Calculated properties

Compound  Symmetry  Functional  Remark  Unit-cell volume [Å³]  Number of formula units Z
SiH4  I-43m  r2SCAN+D3(BJ)  doubtful: two programs disagree under rVV10  132.1  2